{"compound": "TlIF4", "space_group": "C2/c", "method": "r2SCAN shifted to the HSE06 gap", "n_b(589 nm)": 1.71, "principal index of refraction at λ = 589 nm with vibration direction 6° from c": 1.71, "refractive index at 589 nm nearly normal to the bc plane": 1.87}
{"compound": "AgAs15", "space_group": "P-1", "method": "r2SCAN+rVV10 shifted to the HSE06 gap", "principal index of refraction at λ = 589 nm with vibration direction 42° from c": 4.07, "589 nm refractive index along an indicatrix axis inclined at 23° to a": 4.24, "n (λ = 589 nm, E at 23° to b)": 4.25}
{"compound": "KCe2CuS4", "space_group": "Cmcm", "method": "r2SCAN shifted to the HSE06 gap", "real part of the refractive index for E ∥ a at 589 nm": 2.34, "n_b(589 nm)": 2.31, "real part of the refractive index for E ∥ c at 589 nm": 2.44}
{"compound": "PuCl4", "space_group": "P2/c", "method": "r2SCAN+rVV10 shifted to the HSE06 gap", "589 nm refractive index along an indicatrix axis inclined at 9° to a": 1.89, "n_b(589 nm)": 2.05, "n (λ = 589 nm, E nearly ⊥ ab)": 2.13}
{"compound": "MgMnV(PO4)2F2", "space_group": "P1", "method": "r2SCAN+U shifted to the HSE06 gap", "589 nm refractive index along an indicatrix axis inclined at 47° to a": 1.65, "n (λ = 589 nm, E at 38° to b)": 1.83, "principal index of refraction at λ = 589 nm with vibration direction 30° from c": 3.50}
{"compound": "CaMg2P2", "space_group": "P-3m1", "method": "r2SCAN shifted to the HSE06 gap", "RI at 589 nm (polarization ⊥ c)": 2.84, "real part of the refractive index for E ∥ c at 589 nm": 2.91}
{"compound": "Sr4Tc3O10", "space_group": "I4/mmm", "method": "r2SCAN shifted to the HSE06 gap", "RI at 589 nm (polarization ⊥ c)": 2.60, "real part of the refractive index for E ∥ c at 589 nm": 2.47}
{"compound": "HgCd2S3", "space_group": "Cc", "method": "r2SCAN+rVV10 shifted to the HSE06 gap", "n_b(589 nm)": 2.65, "589 nm refractive index along an indicatrix axis inclined at 6° to a": 2.65, "n (λ = 589 nm, E nearly ⊥ ab)": 2.66}
{"compound": "Rb2WBr6", "space_group": "C2/m", "method": "r2SCAN+U+rVV10 shifted to the HSE06 gap", "589 nm refractive index along an indicatrix axis inclined at 20° to a": 2.28, "n_b(589 nm)": 2.36, "principal index of refraction at λ = 589 nm with vibration direction 15° from c": 2.48}
{"compound": "MFM-300(In) (C16H8In2O10)", "method": "r2SCAN+rVV10 shifted to the HSE06 gap", "RI at 589 nm (polarization ⊥ c)": 1.45, "real part of the refractive index for E ∥ c at 589 nm": 1.60}
{"compound": "CsHgPuS3", "space_group": "Cmcm", "method": "r2SCAN+rVV10 shifted to the HSE06 gap", "real part of the refractive index for E ∥ a at 589 nm": 2.55, "n_b(589 nm)": 2.25, "real part of the refractive index for E ∥ c at 589 nm": 2.63}
{"compound": "Sr2CaAsN", "space_group": "P4/mmm", "method": "r2SCAN+rVV10 shifted to the HSE06 gap", "RI at 589 nm (polarization ⊥ c)": 3.25, "real part of the refractive index for E ∥ c at 589 nm": 3.15}
{"compound": "K2Cu2TiTe4", "space_group": "C222", "method": "r2SCAN+rVV10 shifted to the HSE06 gap", "real part of the refractive index for E ∥ a at 589 nm": 3.50, "n_b(589 nm)": 3.65, "real part of the refractive index for E ∥ c at 589 nm": 3.67}
{"compound": "Sr3MgRe2N6", "space_group": "P-3m1", "method": "r2SCAN shifted to the HSE06 gap", "RI at 589 nm (polarization ⊥ c)": 2.57, "real part of the refractive index for E ∥ c at 589 nm": 2.45}
{"compound": "Li2TlTaS4", "space_group": "I-42m", "method": "r2SCAN shifted to the HSE06 gap", "RI at 589 nm (polarization ⊥ c)": 2.64, "real part of the refractive index for E ∥ c at 589 nm": 2.51}
{"compound": "K2LiInP2", "space_group": "Ibam", "method": "r2SCAN+rVV10 shifted to the HSE06 gap", "real part of the refractive index for E ∥ a at 589 nm": 2.94, "n_b(589 nm)": 2.80, "real part of the refractive index for E ∥ c at 589 nm": 3.03}
{"compound": "Li4PmHo3Te8", "space_group": "R-3m", "method": "r2SCAN+rVV10 shifted to the HSE06 gap", "RI at 589 nm (polarization ⊥ c)": 3.28, "real part of the refractive index for E ∥ c at 589 nm": 3.00}
{"compound": "SrGeO3", "space_group": "R-3", "method": "r2SCAN shifted to the HSE06 gap", "RI at 589 nm (polarization ⊥ c)": 1.88, "real part of the refractive index for E ∥ c at 589 nm": 1.86}
{"compound": "Ra2CuO3", "space_group": "Immm", "method": "r2SCAN shifted to the HSE06 gap", "real part of the refractive index for E ∥ a at 589 nm": 1.99, "n_b(589 nm)": 3.37, "real part of the refractive index for E ∥ c at 589 nm": 2.14}
{"compound": "Ac3Pa2N5S2", "space_group": "I4/mmm", "method": "r2SCAN shifted to the HSE06 gap + spin-orbit coupling", "RI at 589 nm (polarization ⊥ c)": 2.77, "real part of the refractive index for E ∥ c at 589 nm": 2.71}
{"compound": "K3TmSb2O6", "space_group": "P-3m1", "method": "r2SCAN shifted to the HSE06 gap", "RI at 589 nm (polarization ⊥ c)": 1.94, "real part of the refractive index for E ∥ c at 589 nm": 1.85}
{"compound": "Cs2AgLaI6", "space_group": "P-3m1", "method": "r2SCAN+rVV10 shifted to the HSE06 gap", "RI at 589 nm (polarization ⊥ c)": 2.09, "real part of the refractive index for E ∥ c at 589 nm": 2.08}
{"compound": "Ba3Al2UO8", "space_group": "P-3m1", "method": "r2SCAN+U shifted to the HSE06 gap", "RI at 589 nm (polarization ⊥ c)": 1.88, "real part of the refractive index for E ∥ c at 589 nm": 1.92}
{"compound": "KPd2S3", "space_group": "R-3m", "method": "r2SCAN shifted to the HSE06 gap", "RI at 589 nm (polarization ⊥ c)": 4.72, "real part of the refractive index for E ∥ c at 589 nm": 2.80}